Calculated properties

With DFT (r2SCAN), we obtain for Ir3Sb2Te6 (space group R-3) a net magnetic moment of 0.00 μB/formula unit.
With DFT-PBE, we obtain for MnSn (space group #123) (remark: other calculations of this phase find no net moment) a net magnetic moment of 3.37 μB/formula unit.
Calculations on Ni13FeO14 (space group P-1) with r²SCAN+U yield a net magnetic moment of 0.00 μB/formula unit.
With DFT (r2SCAN), we obtain for MoRe2B (space group Cmcm) a net magnetic moment of 0.00 μB/formula unit.
With r²SCAN+rVV10, we obtain for NaLi2Al3(N3)3N3 (space group Pmn21) a net magnetic moment of 0.00 μB/formula unit.
Calculations on platinum disulphide (space group #164) with vdW-DF-cx yield a net magnetic moment of 0.00 μB/formula unit.
Calculations on BaVO3 (space group #166) with r²SCAN+D3(BJ) yield a net magnetic moment of 1.0 μB/formula unit.
With r²SCAN+U, we obtain for FeIF3 (space group P21/c) a net magnetic moment of 0.00 μB/formula unit.
Calculations on Eu3Pd20As6 (space group #225) with PBE+U (remark: another spin order may be lower) yield a net magnetic moment of 21.08 μB/formula unit.
Calculations on Ba6Ge3B4N4 (space group #6) with r²SCAN+rVV10 yield a net magnetic moment of 0.00 μB/formula unit.
With vdW-DF2, we obtain for γ′-Ni3Al (space group Pm-3m) a net magnetic moment of 0.67 μB/formula unit.
With DFT (r2SCAN), we obtain for Sc7O6N2 (space group #225) a net magnetic moment of 0.00 μB/formula unit.
Calculations on Y3NiRh2 (space group #164) with DFT (r2SCAN) yield a net magnetic moment of 0.00 μB/formula unit.
With r²SCAN+rVV10, we obtain for Ta2Te (space group P4/nmm) a net magnetic moment of 0.00 μB/formula unit.
Calculations on CH2BN (space group Pmm2) with r²SCAN+rVV10 yield a net magnetic moment of 0.00 μB/formula unit.
Calculations on Sc6RuPtGa (space group #71) with DFT (r2SCAN) yield a net magnetic moment of 0.47 μB/formula unit.
With DFT-PBE, we obtain for Co5SiC2 (space group #140) a net magnetic moment of 0.42 μB/formula unit.
Calculations on K2HgSnTe4 (space group I-42m) with HSEsol yield a net magnetic moment of 0.00 μB/formula unit.
Calculations on takedaite (tricalcium borate) with DFT (r2SCAN) yield a net magnetic moment of 0.00 μB/formula unit.
With r²SCAN+rVV10, we obtain for BaCu2O4 (space group #62) a net magnetic moment of 0.00 μB/formula unit.
With rSCAN, we obtain for RhCu2 (space group #139) (remark: doubtful) a net magnetic moment of 0.65 μB/formula unit.
Calculations on Ni2SnO4 (space group #227) with PBEsol+U (remark: other calculations of this phase find no net moment) yield a net magnetic moment of 4.00 μB/formula unit.
Calculations on clinopyroxene SrCoGe2O6 with HSE12 (remark: other calculations of this phase find no net moment) yield a net magnetic moment of 3.0 μB/formula unit.
Calculations on ZrCoCu4 (space group F-43m) with hybrid DFT (HSE06) (remark: another spin order may be lower) yield a net magnetic moment of 1.55 μB/formula unit.